DFT results

Ta2RuPd6 in C2/m by r2SCAN → electronic density of states at the Fermi level N(EF) 0.71 per eV per atom
RhPd2Pt in P4/mmm by r2SCAN → electronic density of states at the Fermi level N(EF) 1.10 per eV per atom